r²SCAN predicts that Hf4Ti2Al3N3 (C2/c) has a states at the Fermi level per eV per atom of its element (Hf 5d) of 0.47, a states at the Fermi level per eV per atom of its element (Ti 3d) of 0.81, a states at the Fermi level per eV per atom of its element (Al 3p) of 0.16 and a states at the Fermi level per eV per atom of its element (N 2p) of 0.051.
r²SCAN predicts that Sm3NiSi2 (Pnma) has a shear modulus of 42.8 GPa, a Young's modulus of 108 GPa, a Poisson ratio of 0.26, a density of 6.76 g/cm³, a hydrostatic bulk modulus of 74.5 GPa and a universal anisotropy index of 0.41.
r2SCAN+rVV10 gives gamma-NaAsSe2 a mean electron mass of 0.55 electron masses.
PBEsol predicts that Ag2Ge4Sb5As (Cm) (remark: without LO-TO splitting) has a top optical phonon of 246 cm⁻¹.